Nb2CaO4 (Pbcm, orthorhombic), H interstitial, defect formation energy minimized over growth conditions by r²SCAN with HSE06 band edges → formation energy with Fermi level in mid gap 2.01 eV
27R-SiC (R3m, rhombohedral), Si monovacancy, 3a site, fractional coordinates 0, 0, 0.44, growth limit where the defect forms most readily by r²SCAN with HSE06 band edges → formation energy with Fermi level in mid gap 5.84 eV
ThNBr (P4/nmm, tetragonal), Br monovacancy, defect formation energy minimized over growth conditions by r²SCAN+rVV10 with HSE06 band edges (remark: further charges may be stable) → formation energy with Fermi level in mid gap -0.13 eV
AlGaAg2S4 (I-4, tetragonal), Si substitutional on Al, defect formation energy minimized over growth conditions by r²SCAN with HSE06 band edges → formation energy with Fermi level in mid gap 0.42 eV
Mo2Sr5N7 (P-1, triclinic), N monovacancy, most favourable growth environment for this defect, position 2i, (x, y, z) = (0.47, 0.35, 0.42) by r²SCAN with HSE06 band edges (remark: further charges may be stable) → formation energy with Fermi level in mid gap 1.40 eV
ZnTe (P63mc), F on Te's site, site 2b at 1/3 2/3 0.84, in the growth that favours it most by r²SCAN+rVV10 with HSE06 band edges → formation energy with Fermi level in mid gap 1.96 eV
ZnLaSbO (P4/nmm, tetragonal), La antisite on the Zn site, defect formation energy minimized over growth conditions by r²SCAN with HSE06 band edges → formation energy with Fermi level in mid gap 2.88 eV
DyRbS2 (R-3m, rhombohedral), Rb self-interstitial, defect formation energy minimized over growth conditions by r²SCAN+rVV10 with HSE06 band edges → formation energy with Fermi level in mid gap 1.60 eV
Al2SiTe (I-42d, tetragonal), Si antisite on the Al site, defect formation energy minimized over growth conditions by r²SCAN+rVV10 with HSE06 band edges → formation energy with Fermi level in mid gap 1.06 eV
Zn2Li3SbO6 (C2/m, monoclinic), Er substitutional on Li, 4g position, fractional coordinates 0, 0.33, 0, growth environment where the defect forms most readily by r²SCAN with HSE06 band edges → formation energy with Fermi level in mid gap 0.33 eV
brownmillerite-type Al2Ca2O5, La substitutional on Ca, defect formation energy minimized over growth conditions by r²SCAN with HSE06 band edges (remark: further charges may be stable) → formation energy with Fermi level in mid gap -0.28 eV
GaScCu2O4 (P-3m1, trigonal), O monovacancy, Wyckoff position 2d (1/3, 2/3, 0.42), most favorable growth conditions for the defect by r²SCAN with HSE06 band edges (remark: further charges may be stable) → formation energy with Fermi level in mid gap 3.28 eV
TiIn2O5 (Pnma, orthorhombic), O self-interstitial, defect formation energy minimized over growth conditions by r²SCAN with HSE06 band edges → formation energy with Fermi level in mid gap 2.58 eV
BaSiO3 (R-3m), C on O's site, site 9e at 0.5 0 0, in the growth that favours it most by r²SCAN with HSE06 band edges (remark: further charges may be stable) → formation energy with Fermi level in mid gap 3.08 eV
CdZnTe2 (Cm), Dy on Cd's site, site 2a at 0.24 0 0.91, in the growth that favours it most by r²SCAN+rVV10 with HSE06 band edges → formation energy with Fermi level in mid gap 1.05 eV
CuYSe2 (C2/m, monoclinic), Se monovacancy, most favourable growth environment for this defect, position 4i, (x, y, z) = (0.38, 0, 0.71) by r²SCAN with HSE06 band edges (remark: further charges may be stable) → formation energy with Fermi level in mid gap 3.24 eV
SrTiN2 (P4/nmm), La on Sr's site, in the growth that favours it most by r²SCAN with HSE06 band edges (remark: further charges may be stable; Its formation energy is below zero at every Fermi level, so either the crystal takes up this defect in bulk, or a competing phase that would limit it isn't listed) → formation energy with Fermi level in mid gap -1.13 eV
CdS (P63mc), In on Cd's site, site 2a at 0 0 0, in the growth that favours it most by r²SCAN+rVV10 with HSE06 band edges → formation energy with Fermi level in mid gap -0.56 eV
CuHoS2 (Pnma, orthorhombic), N substitutional on S, 4c position, (x, y, z) = (0.3, 0.25, 0.26), growth chemical potentials minimizing the defect's E_form by r²SCAN with HSE06 band edges (remark: further charges may be stable) → formation energy with Fermi level in mid gap 1.69 eV
Sn2ZnCdCu4S8 (P-42m, tetragonal), Li substitutional on Zn, defect formation energy minimized over growth conditions by r²SCAN with HSE06 band edges → formation energy with Fermi level in mid gap 0.23 eV
BiMgBa2Sb (Cmc21, orthorhombic), O substitutional on Bi, defect formation energy minimized over growth conditions by r²SCAN+rVV10 with HSE06 band edges → formation energy with Fermi level in mid gap 2.24 eV
alpha-ZnP2 (P43212, tetragonal), Zn monovacancy, defect formation energy minimized over growth conditions by r²SCAN with HSE06 band edges (remark: further charges may be stable) → formation energy with Fermi level in mid gap 2.03 eV
Bi2SiO5 (Cmc21), interstitial O, in the growth that favours it most by r²SCAN with HSE06 band edges (remark: further charges may be stable) → formation energy with Fermi level in mid gap 1.94 eV
NaCl-type SrSe, La substitutional on Sr, defect formation energy minimized over growth conditions by r²SCAN+rVV10 with HSE06 band edges (remark: further charges may be stable) → formation energy with Fermi level in mid gap -0.82 eV
BaSnS3 (Pnma), Sn on Ba's site, in the growth that favours it most by r²SCAN+rVV10 with HSE06 band edges (remark: further charges may be stable) → formation energy with Fermi level in mid gap 0.06 eV
Ga4MgO7 (C2/c, monoclinic), Mg self-interstitial, defect formation energy minimized over growth conditions by r²SCAN with HSE06 band edges (remark: further charges may be stable) → formation energy with Fermi level in mid gap -1.00 eV
Ho2Si4CN6 (P21/c, monoclinic), Si monovacancy, 4e site at (0.18, 0.23, 0.66), most favorable growth conditions for the defect by r²SCAN with HSE06 band edges (remark: further charges may be stable) → formation energy with Fermi level in mid gap 6.64 eV
WMoSe2S2 (P-6m2), Nb on W's site, in the growth that favours it most by r²SCAN+rVV10 with HSE06 band edges → formation energy with Fermi level in mid gap -0.50 eV
MgAl2SiN4 (I-42m), N vacancy, in the growth that favours it most by r²SCAN with HSE06 band edges → formation energy with Fermi level in mid gap 1.69 eV
SnSr2 (Pnma, orthorhombic), C substitutional on Sn, defect formation energy minimized over growth conditions by r²SCAN with HSE06 band edges → formation energy with Fermi level in mid gap 2.38 eV
Ho3LiGe2O8F2 (C2/c, monoclinic), Li monovacancy, defect formation energy minimized over growth conditions by r²SCAN with HSE06 band edges (remark: further charges may be stable) → formation energy with Fermi level in mid gap 0.55 eV
MgCu2SiS4 (Pmn21, orthorhombic), Si antisite on the Mg site, defect formation energy minimized over growth conditions by r²SCAN with HSE06 band edges (remark: further charges may be stable) → formation energy with Fermi level in mid gap 2.56 eV